{"formula": "a-ZrO2 with a Ru3Ga overlayer", "xc": "r²SCAN with HSE06 band edges", "remark": "a learned potential made the glass; doubtful", "Schottky barrier to the valence band [eV]": 3.563}
{"formula": "a-SiO2 with a Pt3Ir overlayer", "xc": "r²SCAN with HSE06 band edges", "remark": "a learned potential made the glass; doubtful", "Schottky barrier to the valence band [eV]": 4.09}
{"formula": "a-HfSiO4 with a Zn overlayer", "xc": "r²SCAN with HSE06 band edges", "remark": "a learned potential made the glass; doubtful", "Schottky barrier to the valence band [eV]": 4.716}
{"formula": "Zr3Si on amorphous ZrO2", "xc": "r²SCAN with HSE06 band edges", "remark": "a learned potential made the glass; doubtful", "Schottky barrier to the valence band [eV]": 4.235}
{"formula": "crystalline Zn on amorphous HfO2", "xc": "r²SCAN with HSE06 band edges", "remark": "a learned potential made the glass; doubtful", "Schottky barrier to the valence band [eV]": 3.919}
{"formula": "a-HfO2 with an Al3Sn overlayer", "xc": "r²SCAN with HSE06 band edges", "remark": "a learned potential made the glass; doubtful", "Schottky barrier to the valence band [eV]": 4.25}
{"formula": "PtTe/Bi2Se3 monolayer junction", "xc": "r²SCAN+rVV10 with HSE06 band edges", "remark": "this method failed a lab check: a barrier's change between two contacts, against spectra", "Schottky barrier to the valence band [eV]": 1.387}
{"formula": "VNi3 contact to α-Ga2O3(0001)", "xc": "r²SCAN with HSE06 band edges", "remark": "this method failed its lab check", "Schottky barrier to the valence band [eV]": 4.12}
{"formula": "a-Al2O3 with a crystalline TaZrN2 overlayer, interfacial oxygen 4.5 nm⁻²", "xc": "r²SCAN with HSE06 band edges", "remark": "a learned potential made the glass; doubtful", "Schottky barrier to the valence band [eV]": 3.621}
{"formula": "a-ZrO2 with a crystalline MoZr overlayer, interfacial oxygen 7 nm⁻²", "xc": "r²SCAN with HSE06 band edges", "remark": "a learned potential made the glass; doubtful", "Schottky barrier to the valence band [eV]": 4.259}
{"formula": "a-SiO2 with a Lu3Mg overlayer", "xc": "r²SCAN with HSE06 band edges", "remark": "a learned potential made the glass; doubtful", "Schottky barrier to the valence band [eV]": 5.916}
{"formula": "a-SiO2 with a Ti3Nb overlayer", "xc": "r²SCAN with HSE06 band edges", "remark": "a learned potential made the glass; doubtful", "Schottky barrier to the valence band [eV]": 5.378}